Q: What does r²SCAN give for tetragonal LaOsSi3 (I4mm)?
A: The lowest zone-center optical phonon frequency (negative if imaginary) is 120.1 cm^-1.

Task: estimate the HSE result for tetragonal CrRu8 (I4/mmm).
Answer: lowest zone-center optical phonon frequency (negative if imaginary) 104.6 cm^-1

Task: estimate the r²SCAN+rVV10 result for monoclinic WMo2STe3Se2 (Cm) (+3% isotropic strain within the (001) plane).
Answer: lowest zone-center optical phonon frequency (negative if imaginary) 76.50 cm^-1

Task: estimate the SevenNet-l3i5 (machine-learned potential) result for Cu5Ag4 (I4/m).
Answer: lowest zone-center optical phonon frequency (negative if imaginary) -36.29 cm^-1

Q: What does r²SCAN give for trigonal NbTi3Sb2P2 (P3m1)?
A: The lowest zone-center optical phonon frequency (negative if imaginary) is 97.67 cm^-1.

Q: What does PET-OMat-S (machine-learned potential) give for a 2D form of NbS2?
A: The lowest zone-center optical phonon frequency (negative if imaginary) is 181.5 cm^-1.

Task: estimate the GGA-PBEsol result for In3GaAlP5 (Cm).
Answer: lowest zone-center optical phonon frequency (negative if imaginary) 61.06 cm^-1

Task: estimate the GGA-PBEsol result for tetragonal MgScV2N (P4/mmm).
Answer: lowest zone-center optical phonon frequency (negative if imaginary) 149.5 cm^-1